First-principles data

According to DFT (r2SCAN), Mn1 N3 Sr2 [P-1, #2] has an electron density of states mass of 3.9 m_e, an effective density of conduction states at 300 K of 2e+20 per cm³, a distance to the next conduction band of its spin of 0.08 eV, a hole mass of 2.2 m_e, a hole density of states mass of 5.5 m_e and an effective density of valence states at 300 K of 3.2e+20 per cm³. At the r²SCAN+rVV10 level, Br3 Ga2 Na1 [I4/mmm, #139] shows an electron density of states mass of 0.87 m_e, an effective density of conduction states at 300 K of 2e+19 per cm³, a distance to the next conduction band of 0.20 eV, a hole mass of 0.44 m_e, a hole density of states mass of 1.7 m_e and an effective density of valence states at 300 K of 5.7e+19 per cm³. At the DFT (r2SCAN) level, Li2HgPdF8 [Cmmm] shows an electron density of states mass of 23 m_e, an effective density of conduction states at 300 K of 2.7e+21 per cm³, a distance to the next conduction band of 0.02 eV, a hole mass of 2.2 m_e, a hole density of states mass of 4.2 m_e and an effective density of valence states at 300 K of 2.2e+20 per cm³. At the r²SCAN+rVV10 level, C17H14O5S [P-1, #2] shows an electron density of states mass of 4.2 m_e, an effective density of conduction states at 300 K of 2.1e+20 per cm³, a distance to the next conduction band of 0.33 eV, a hole mass of 8.5 m_e, a hole density of states mass of 8.5 m_e and an effective density of valence states at 300 K of 6.2e+20 per cm³.